Simulation summary

Formula  Symmetry  Functional  Result
CaSnO3 (calcium tin oxide)  Amm2  rigid-ion Morse (force field)  unit cell volume (Z = 2) 129.7 Å³
AlInGaAs3  Cc  PET-OMat-S (machine-learned potential)  unit cell volume (Z = 4) 611.6 Å³
GeSi2N4  Cc  DFT (PBE)  unit cell volume (28 atoms) 289.6 Å³
TlNO2  Amm2  HSE06+D3  unit cell volume 148.5 Å³; number of formula units Z 2
In3ScN4  P3m1  LAK  unit cell volume 126.7 Å³; number of formula units Z 1
InAl3STe5  Cm  r2SCAN+rVV10  unit cell volume 601.6 Å³; number of formula units Z 2
Mg3SnO  Pm-3m  MACE-MPA-0 (machine-learned potential)  unit cell volume 81.71 Å³; number of formula units Z 1; volume per atom 16.34 Å³
AgInSTe  I212121  DFT (PBEsol)  unit cell volume (16 atoms) 448.4 Å³; volume per atom 28.03 Å³
tetragonal BaTiO3  P4mm  DFT (r2SCAN)  unit cell volume 64.89 Å³; number of formula units Z 1
ZnSe (zinc(II) selenide)  P4/nmm  HSE06+D3  unit cell volume (4 atoms) 83.80 Å³
Pb2TiTaO6  P4/mmm  MACE-MPA-0 (machine-learned potential)  unit cell volume 132.7 Å³; number of atoms in the cell 10
LiMg2Hf3Ir6  Immm  PET-OMat-S (machine-learned potential)  unit cell volume 382.9 Å³; number of atoms in the cell 24